First-principles data

Task: estimate the r2SCAN result for VCaCsO$_{4}$ (P2$_{1}$/m) (remark: elastically unstable).
Answer: elastic stiffness constant C$_{44}$ 8.1 GPa, elastic stiffness constant C$_{55}$ 12.2 GPa, elastic stiffness constant C$_{66}$ -2.9 GPa, elastic stiffness constant C$_{15}$ -10.9 GPa, elastic stiffness constant C$_{25}$ -1.2 GPa and elastic stiffness constant C$_{35}$ -2.8 GPa

Task: estimate the r2SCAN+rVV10 result for PmCuPBr (R-3m) (remark: 4f levels left out).
Answer: theoretical E$_{gap}$ 0.79 eV

Task: estimate the AM05 result for Te$_{\mathrm{Se}}$ (next to 1 Se) in LaSe$_{2}$ (P2$_{1}$/c) (1 in 16) (remark: doubtful: it includes the strain energy of another functional's geometry).
Answer: energy of substitution 0.56 eV

Q: What does r2SCAN with HSE06 band edges give for the interface between TaPd$_{3}$ and AlN(0001) (remark: this method failed its lab check)?
A: The electron injection barrier is 2.98 eV and the hole injection barrier is 2.63 eV.